Simulation summary

With rev-vdW-DF2, we obtain for monoclinic tantalum triselenide (P21/m) a magnetic moment per formula unit of 0.00 μB.

With PBE+U, we obtain for Pb2FeB2O6 (P21/c) (remark: another spin order may be lower) a total spin moment of 4.00 μB/formula unit.